Calculated properties

- hexagonal Cd₃Ir₂Sc₃ (No. 189): MACE-MPA-0 (machine-learned potential) conventional cell volume (8 atoms) 156.4 Å³
- EuCrO4 (I41/amd): r2SCAN conventional cell volume 342.1 Å³, number of atoms in the cell 24
- CuPt (P4/mmm): MACE-MPA-0 (machine-learned potential) cell volume V (2 atoms) 27.69 Å³
- NbGaO2 (R-3m): r2SCAN cell volume V (hexagonal axes) 151.0 Å³, number of atoms in the cell 12, volume per atom 12.58 Å³